Calculated properties

vdW-DF-cx predicts that Hg4MgTe5 (Imm2) has a volume of the conventional unit cell of 681.7 Å³ and a number of formula units Z of 2.
GGA-PBEsol gives HfN2Ti (C2/m) a unit-cell volume of 166.3 Å³, a number of formula units Z of 4 and a volume per atom of 10.40 Å³.